Computed values

AuRb3Te2 (space group R-3c, no. 167)
functional: r²SCAN+rVV10
mean Bader effective charge QB of Rb: 0.78 e
mean Bader effective charge QB of Au: -0.49 e
mean Bader effective charge QB of Te: -0.93 e

AcCuTh2N4 (space group Cmcm)
functional: DFT-r2SCAN
mean Bader effective charge QB of Cu: 0.38 e
mean Bader effective charge QB of Ac: 2.00 e
mean Bader effective charge QB of Th: 2.33 e
mean Bader effective charge QB of N: -1.76 e

NiLi2O2 (space group P-3m1, no. 164)
functional: r²SCAN+U
mean Bader effective charge QB of Li: 0.87 e
mean Bader effective charge QB of Ni: 1.23 e
mean Bader effective charge QB of O: -1.48 e

AlGaY4O (space group Cmcm, no. 63)
functional: DFT-r2SCAN
mean Bader effective charge QB of Y: 1.52 e
mean Bader effective charge QB of Ga: -2.31 e
mean Bader effective charge QB of Al: -2.23 e
mean Bader effective charge QB of O: -1.54 e

C20H22Br2I2N8O4S2 (space group P-1, no. 2)
functional: r²SCAN+rVV10
mean Bader effective charge QB of Br: -0.67 e

In3AgY (space group I4mm, no. 107)
functional: DFT-r2SCAN
mean Bader effective charge QB of Y: 1.66 e
mean Bader effective charge QB of Ag: -0.90 e
mean Bader effective charge QB of In: -0.25 e

La6AuSi2 (space group Immm)
functional: DFT-r2SCAN
mean Bader effective charge QB of La: 0.88 e
mean Bader effective charge QB of Au: -2.15 e
mean Bader effective charge QB of Si: -1.55 e

ZrInLiSe3 (space group Cmcm, no. 63)
functional: DFT-r2SCAN
mean Bader effective charge QB of Li: 0.87 e
mean Bader effective charge QB of In: 0.67 e
mean Bader effective charge QB of Zr: 2.04 e
mean Bader effective charge QB of Se: -1.20 e

gold (space group R-3m, no. 166)
functional: DFT-r2SCAN
mean Bader effective charge QB of Au: 0.00 e

Co2VNbSi2 (space group Pm, no. 6)
functional: DFT-r2SCAN
mean Bader effective charge QB of Nb: 1.30 e
mean Bader effective charge QB of V: 1.18 e
mean Bader effective charge QB of Co: -1.05 e
mean Bader effective charge QB of Si: -0.20 e

InRh3Sc2 (space group P-3m1, no. 164)
functional: DFT-r2SCAN
mean Bader effective charge QB of Sc: 1.59 e
mean Bader effective charge QB of Rh: -1.20 e
mean Bader effective charge QB of In: 0.40 e

PtMnLi2O6 (space group C2, no. 5)
functional: DFT-r2SCAN
mean Bader effective charge QB of Li: 0.91 e
mean Bader effective charge QB of Mn: 2.00 e
mean Bader effective charge QB of Pt: 1.91 e
mean Bader effective charge QB of O: -0.96 e

CaPdO3 (space group Pnma)
functional: DFT-r2SCAN
mean Bader effective charge QB of Ca: 1.60 e
mean Bader effective charge QB of Pd: 1.47 e
mean Bader effective charge QB of O: -1.02 e

AuYCaSe3 (space group Cmcm, no. 63)
functional: DFT-r2SCAN
mean Bader effective charge QB of Ca: 1.54 e
mean Bader effective charge QB of Y: 1.96 e
mean Bader effective charge QB of Au: -0.29 e
mean Bader effective charge QB of Se: -1.07 e

Ni4Sb (space group Imma, no. 74)
functional: DFT-r2SCAN
mean Bader effective charge QB of Ni: -0.07 e
mean Bader effective charge QB of Sb: 0.29 e

Nowotny–Juza MgLiAs
functional: DFT-r2SCAN
mean Bader effective charge QB of Li: 0.87 e
mean Bader effective charge QB of Mg: 1.59 e
mean Bader effective charge QB of As: -2.46 e

TaScMg2N4 (space group P2/m, no. 10)
functional: DFT-r2SCAN
mean Bader effective charge QB of Mg: 1.72 e
mean Bader effective charge QB of Sc: 1.89 e
mean Bader effective charge QB of Ta: 2.58 e
mean Bader effective charge QB of N: -1.98 e

TiAl2Br8 (space group Pnnm, no. 58)
functional: r²SCAN+U+rVV10
mean Bader effective charge QB of Al: 2.36 e
mean Bader effective charge QB of Ti: 1.47 e
mean Bader effective charge QB of Br: -0.77 e

Ni5ZrO10B2 (space group Pmc2_1, no. 26)
functional: r²SCAN+U
mean Bader effective charge QB of Ni: 1.33 e
mean Bader effective charge QB of Zr: 2.66 e
mean Bader effective charge QB of B: 2.41 e
mean Bader effective charge QB of O: -1.41 e

Rh3MgB (space group P6_3/mmc, no. 194)
functional: DFT-r2SCAN
mean Bader effective charge QB of Mg: 1.61 e
mean Bader effective charge QB of Rh: -0.63 e
mean Bader effective charge QB of B: 0.29 e

CeCm5N6 (space group C2/m, no. 12)
functional: DFT-r2SCAN
mean Bader effective charge QB of Ce: 1.88 e
mean net Bader charge per curium atom: 1.72 e
mean Bader effective charge QB of N: -1.74 e

Ba2CaYSe4 (space group P2/m)
functional: r²SCAN+rVV10
mean Bader effective charge QB of Ba: 1.31 e
mean Bader effective charge QB of Ca: 1.48 e
mean Bader effective charge QB of Y: 1.88 e
mean Bader effective charge QB of Se: -1.49 e

SnPt4Ca2Ge3 (space group P-4m2, no. 115)
functional: DFT-r2SCAN
mean Bader effective charge QB of Ca: 1.46 e
mean Bader effective charge QB of Pt: -1.12 e
mean Bader effective charge QB of Sn: 0.66 e
mean Bader effective charge QB of Ge: 0.30 e

Al3MoNb12 (space group Pmmm, no. 47)
functional: DFT-r2SCAN
mean Bader effective charge QB of Nb: 0.16 e
mean Bader effective charge QB of Mo: -0.97 e
mean Bader effective charge QB of Al: -0.30 e

Ga4Ti2Dy (space group I4/mmm, no. 139)
functional: DFT-r2SCAN
mean Bader effective charge QB of Dy: 1.46 e
mean Bader effective charge QB of Ti: 1.03 e
mean Bader effective charge QB of Ga: -0.88 e

Pt3FeMn (space group C2/c, no. 15)
functional: DFT-r2SCAN
mean Bader effective charge QB of Mn: 1.03 e
mean Bader effective charge QB of Fe: 0.89 e
mean Bader effective charge QB of Pt: -0.64 e

SnCuTi (space group I4/mmm, no. 139)
functional: DFT-r2SCAN
mean Bader effective charge QB of Ti: 1.24 e
mean Bader effective charge QB of Cu: -0.36 e
mean Bader effective charge QB of Sn: -0.89 e

C8H7KO2Se (space group P2_1/c, no. 14)
functional: r²SCAN+rVV10
mean Bader effective charge QB of K: 0.86 e
mean Bader effective charge QB of H: 0.06 e
mean Bader effective charge QB of C: 0.19 e
mean Bader effective charge QB of O: -1.21 e
mean Bader effective charge QB of Se: -0.37 e

C20H24As2Cl2O4S4 (space group P-1)
functional: r²SCAN+rVV10
mean Bader effective charge QB of C: 0.18 e
mean Bader effective charge QB of H: 0.06 e
mean Bader effective charge QB of As: 0.99 e
mean Bader effective charge QB of O: -1.16 e
mean Bader effective charge QB of S: -0.31 e
mean Bader effective charge QB of Cl: -0.54 e

ZrAg3F8 (space group Pm-3m, no. 221)
functional: DFT-r2SCAN
mean Bader effective charge QB of Ag: 1.02 e
mean Bader effective charge QB of Zr: 2.90 e
mean Bader effective charge QB of F: -0.75 e

Sc4CoZn (space group C2/c)
functional: DFT-r2SCAN
mean Bader effective charge QB of Sc: 1.20 e
mean Bader effective charge QB of Co: -2.47 e
mean Bader effective charge QB of Zn: -2.33 e

Pt13Co3 (space group Amm2, no. 38)
functional: DFT-r2SCAN
mean Bader effective charge QB of Co: 0.69 e
mean Bader effective charge QB of Pt: -0.16 e